formula; symmetry; method; remark; result
aluminum monosulfide (AlS); No. 42; r2SCAN+rVV10; -; "cell volume V 353.3 Å³; number of formula units Z 8"
B₂NAs; No. 187; GFN1-xTB (tight binding); doubtful: it relaxed to a cell whose proportions differ from the given one's by over 8%; "cell volume V 49.25 Å³; number of formula units Z 1"
Ag2SnSTe2; P3m1; LDA; -; "cell volume V (Z = 1) 135.1 Å³; volume per atom 22.52 Å³"
niobium oxytrifluoride (NbOF₃); No. 63; r2SCAN+rVV10; -; "cell volume V 256.2 Å³; number of atoms in the cell 20; volume per atom 12.81 Å³"